r²SCAN+SOC run on TaSi2 (space group #63) finished: volume of the unit cell (12 atoms) = 178.9 Å³
WC run on CsClF2 (space group #194) finished: unit cell volume (Z = 2) = 240.4 Å³
r2SCAN meta-GGA run on CoNi3Si2 (space group P-3m1) finished: unit cell volume (6 atoms) = 63.78 Å³
r2SCAN meta-GGA run on Ir2AsO5 (space group #62) finished: volume of the unit cell (32 atoms) = 368.0 Å³